First-principles data

We ran r2SCAN+rVV10 on W2Se3S (P-6m2, hexagonal) (remark: without LO-TO splitting) and found that its top optical phonon is 423 cm-1.

We ran SevenNet-0 (machine-learned potential) on VIrPd (P63/mmc, hexagonal) (lattice parameters set to VIrCo values) (remark: without LO-TO splitting) and found that its top optical phonon is 292 cm-1.

We ran GGA-PBEsol on HgAs2 (Fmmm, orthorhombic) (remark: without LO-TO splitting) and found that its top optical phonon is 209 cm-1.

We ran HISS on WRu3Al2 (P4/mmm, tetragonal) (ε_biax = +1% in the (100) plane) (remark: without LO-TO splitting) and found that its top optical phonon is 391 cm-1.